First-principles data

When Nb2AlC MAX phase (compare: mixture) is calculated with PBEsol, the volume in PBEsol is 14.32 Å³ per atom and the formation energy in PBEsol is -0.579 eV per atom.